Simulation summary

compound  space group  functional  remark  net magnetization [μ_B/atom]
rhombohedral potassium hexachloromanganate(II)  R-3c, rhombohedral  r2SCAN+U+rVV10  the magnetic order is undecided  0.0
monoclinic Li2O39V18  C2/m, monoclinic  r2SCAN+U  -  0.2
cubic HfK2O6Pu  Fm-3m, cubic  r2SCAN+U  -  0.0
cubic Ga4NaSb3Sn  P-43m, cubic  r2SCAN+rVV10  -  0.0